CeB6 (space group Pm-3m) | PET-OMat, Reuss's bound at 300 K, on a structure that the potential relaxed and DFT didn't | incompressibility 161 GPa [experimental value: bulk modulus 168 GPa (CsCl-type)]
MnNi<sub>5</sub>S (space group P4/mmm) | r²SCAN | incompressibility 177 GPa
RhTa<sub>2</sub>V<sub>3</sub> (space group P6<sub>3</sub>/mmc) | r²SCAN | incompressibility 231 GPa
KSSeTa (space group P6<sub>3</sub>mc) | r²SCAN+rVV10 | incompressibility 77 GPa
SiYZn (space group P-6m2) | r²SCAN | incompressibility 92 GPa
Mn3Cr3V2O16 (space group P1) | r²SCAN+U | incompressibility 127 GPa
dhcp palladium (space group P6<sub>3</sub>/mmc) | r²SCAN | incompressibility 184 GPa [experimental value: Pd (fcc, Fm-3m): bulk modulus 195 GPa (0 K)]
Ga<sub>2</sub>NbTi<sub>3</sub> (space group P-3m1) | r²SCAN | incompressibility 138 GPa
C<sub>2</sub>GeSbZr<sub>4</sub> (space group P-6m2) | r²SCAN | incompressibility 147 GPa
BeP<sub>4</sub>Si<sub>2</sub>Zn (space group Aem2) | PET-MAD-S 1.6 (machine-learned potential) | incompressibility 86 GPa
F<sub>18</sub>Nb<sub>3</sub>Ni (space group R-3) | r²SCAN+rVV10 | incompressibility 23 GPa
Ca<sub>3</sub>Pt<sub>2</sub>Sr (space group Pmc2<sub>1</sub>) | r²SCAN | incompressibility 47 GPa
La<sub>3</sub>N<sub>3</sub>Ni<sub>2</sub> (space group I4/mmm) | r²SCAN | incompressibility 122 GPa
Ti<sub>2</sub>ZnZr (space group P4mm) | GGA-PBEsol | incompressibility 114 GPa
Sc3As2 (space group Pnma) | r²SCAN | incompressibility 91 GPa
N<sub>2</sub>VZn (space group R-3m) | PET-OMAD-S (machine-learned potential) | incompressibility 243 GPa